DFT results

the study of doping limits (r2SCAN, against HSE06's band edges) run on GeSi2O6 in C2/c finished: p-type doping limit relative to the valence band maximum = 1.08 eV
the study of doping limits (r2SCAN+rVV10, against HSE06's band edges) run on MgCa3Se4 in Cmmm finished: p-type doping limit relative to the valence band maximum = -0.30 eV, n-type doping limit below the conduction band minimum = 0.16 eV